First-principles data

According to r2SCAN, Li2Pd3Al (P-3m1) has an ε_2^inter(0.5 eV) of 82, an ε_2^inter(0.75 eV) of 62, an ε_2^inter(1 eV) of 39, an ε_2^inter(1.25 eV) of 27, an ε_2^inter(1.5 eV) of 21 and an ε_2^inter(2 eV) of 14.
At the r²SCAN+U level, monoclinic YCu₃V₄O₁₂ (C2/m, No. 12) shows an ε_2^inter(0.5 eV) of 5.5, an ε_2^inter(0.75 eV) of 8.9, an ε_2^inter(1 eV) of 8.7, an ε_2^inter(1.25 eV) of 6.3, an ε_2^inter(1.5 eV) of 5.7 and an ε_2^inter(2 eV) of 3.6.
According to r2SCAN, orthorhombic Ag₅Sb (Cmmm, No. 65) has an ε_2^inter(0.5 eV) of 68, an ε_2^inter(0.75 eV) of 35, an ε_2^inter(1 eV) of 28, an ε_2^inter(1.25 eV) of 24, an ε_2^inter(1.5 eV) of 18 and an ε_2^inter(2 eV) of 15.
According to r2SCAN, Y2IrPdSi4 (Amm2) has an ε_2^inter(3 eV) of 11 and an ε_2^inter(5 eV) of 7.6.
According to r2SCAN, orthorhombic Sc₄SbP₂ (Cmcm, No. 63) has an ε_2^inter(0.5 eV) of 33, an ε_2^inter(0.75 eV) of 18, an ε_2^inter(1 eV) of 11, an ε_2^inter(1.25 eV) of 8.4, an ε_2^inter(1.5 eV) of 7.1 and an ε_2^inter(2 eV) of 10.
At the r2SCAN level, VWRu (P4/nmm) shows an ε_2^inter(3 eV) of 28 and an ε_2^inter(5 eV) of 13.
At the r2SCAN level, tetragonal YZr₄Zn₅ (P4/mmm, No. 123) shows an ε_2^inter(0.5 eV) of 50, an ε_2^inter(0.75 eV) of 37, an ε_2^inter(1 eV) of 25, an ε_2^inter(1.25 eV) of 23, an ε_2^inter(1.5 eV) of 23 and an ε_2^inter(2 eV) of 24.
At the r²SCAN+U level, cubic Cu₃Mn₄ThO₁₂ (Im3̄, No. 204) shows an ε_2^inter(0.5 eV) of 5.6, an ε_2^inter(0.75 eV) of 4.3, an ε_2^inter(1 eV) of 4.7, an ε_2^inter(1.25 eV) of 2.8, an ε_2^inter(1.5 eV) of 3.0 and an ε_2^inter(2 eV) of 2.8.
According to r2SCAN, hexagonal Ti₂InN (P6₃/mmc, No. 194) has an ε_2^inter(0.5 eV) of 45, an ε_2^inter(0.75 eV) of 31, an ε_2^inter(1 eV) of 27, an ε_2^inter(1.25 eV) of 23, an ε_2^inter(1.5 eV) of 25 and an ε_2^inter(2 eV) of 21.
At the r2SCAN level, Au2ZnGa2 (P63/mmc) shows an ε_2^inter(0.5 eV) of 108, an ε_2^inter(0.75 eV) of 61, an ε_2^inter(1 eV) of 29, an ε_2^inter(1.25 eV) of 14, an ε_2^inter(1.5 eV) of 20 and an ε_2^inter(2 eV) of 17.
At the r2SCAN level, tetragonal Ba₂AuIn₃Al₄ (P4̄m2, No. 115) shows an ε_2^inter(0.5 eV) of 63, an ε_2^inter(0.75 eV) of 30, an ε_2^inter(1 eV) of 21, an ε_2^inter(1.25 eV) of 16, an ε_2^inter(1.5 eV) of 20 and an ε_2^inter(2 eV) of 27.
According to r2SCAN, monoclinic BaNi₂Sb₂ (C2/m, No. 12) has an ε_2^inter(3 eV) of 8.0 and an ε_2^inter(5 eV) of 6.9.
At the r2SCAN level, monoclinic Ba₂ZnGa₃ (Cm, No. 8) shows an ε_2^inter(3 eV) of 19 and an ε_2^inter(5 eV) of 4.4.
At the r2SCAN level, orthorhombic TiNiP₂ (Pnma, No. 62) shows an ε_2^inter(3 eV) of 15 and an ε_2^inter(5 eV) of 13.
At the r2SCAN level, Zr2Ni2Al (P4/mbm) shows an ε_2^inter(0.5 eV) of 67, an ε_2^inter(0.75 eV) of 40, an ε_2^inter(1 eV) of 43, an ε_2^inter(1.25 eV) of 38, an ε_2^inter(1.5 eV) of 26 and an ε_2^inter(2 eV) of 22.
According to r2SCAN, hexagonal ordered Zr₀.₅Ti₀.₅As (P6₃mc, No. 186) has an ε_2^inter(0.5 eV) of 53, an ε_2^inter(0.75 eV) of 44, an ε_2^inter(1 eV) of 35, an ε_2^inter(1.25 eV) of 32, an ε_2^inter(1.5 eV) of 25 and an ε_2^inter(2 eV) of 15.
At the r2SCAN level, orthorhombic Bi₂HfF₁₁ (Ibam, No. 72) shows an ε_2^inter(0.5 eV) of 1.8, an ε_2^inter(0.75 eV) of 3.3, an ε_2^inter(1 eV) of 4.3, an ε_2^inter(1.25 eV) of 2.1, an ε_2^inter(1.5 eV) of 0.47 and an ε_2^inter(2 eV) of 0.66.
According to r2SCAN, orthorhombic La₄CuAu₃ (Pmm2, No. 25) has an ε_2^inter(0.5 eV) of 78, an ε_2^inter(0.75 eV) of 48, an ε_2^inter(1 eV) of 35, an ε_2^inter(1.25 eV) of 29, an ε_2^inter(1.5 eV) of 20 and an ε_2^inter(2 eV) of 11.
According to r2SCAN, trigonal LiGdCu₂P₂ (P3̄m1, No. 164) has an ε_2^inter(0.5 eV) of 2.1, an ε_2^inter(0.75 eV) of 7.5, an ε_2^inter(1 eV) of 13, an ε_2^inter(1.25 eV) of 13, an ε_2^inter(1.5 eV) of 15 and an ε_2^inter(2 eV) of 16.
At the r2SCAN level, trigonal HfTiSbP (P3̄m1, No. 164) shows an ε_2^inter(0.5 eV) of 58, an ε_2^inter(0.75 eV) of 43, an ε_2^inter(1 eV) of 35, an ε_2^inter(1.25 eV) of 28, an ε_2^inter(1.5 eV) of 21 and an ε_2^inter(2 eV) of 17.
According to r2SCAN, tetragonal Hf₂ZrNb (P4/mmm, No. 123) has an ε_2^inter(0.5 eV) of 93, an ε_2^inter(0.75 eV) of 57, an ε_2^inter(1 eV) of 40, an ε_2^inter(1.25 eV) of 31, an ε_2^inter(1.5 eV) of 18 and an ε_2^inter(2 eV) of 9.8.
According to r²SCAN+rVV10, monoclinic KCuSe₃ (C2/c, No. 15) has an ε_2^inter(3 eV) of 6.0 and an ε_2^inter(5 eV) of 3.7.
According to r2SCAN, orthorhombic La₃GaGe (Pmmn, No. 59) has an ε_2^inter(0.5 eV) of 60, an ε_2^inter(0.75 eV) of 44, an ε_2^inter(1 eV) of 31, an ε_2^inter(1.25 eV) of 27, an ε_2^inter(1.5 eV) of 22 and an ε_2^inter(2 eV) of 17.
At the r2SCAN level, ScPtGaGe (C2/m) shows an ε_2^inter(3 eV) of 17 and an ε_2^inter(5 eV) of 10.